Simulation summary

scandium gold aluminum germanide (ScAuAl₄Ge₂) (space group #166); r2SCAN; interband part of Im ε(ω) at a photon energy of 0.5 eV 22; interband part of Im ε(ω) at a photon energy of 0.75 eV 11; interband part of Im ε(ω) at a photon energy of 1 eV 9.0; interband part of Im ε(ω) at a photon energy of 1.25 eV 15; interband part of Im ε(ω) at a photon energy of 1.5 eV 18; interband part of Im ε(ω) at a photon energy of 2 eV 22